With DFT-r2SCAN, we obtain for trigonal BaInCr2O8 (space group P-3) a Curie transition temperature of 69 K, a magnetic transition temperature from mean-field theory (MFT) of 92 K, a θCW of 92 K and a total magnon bandwidth W_mag of 151 meV.